DFT results

Within r2SCAN+rVV10, Na2Al2O(BO3)2 in P-31c is found to have a computed lowest direct bandgap of 4.99 eV.